DFT (r2SCAN) gives orthorhombic intermetallic Sc8Co2In (space group Imm2, orthorhombic) a compression modulus of 69 GPa.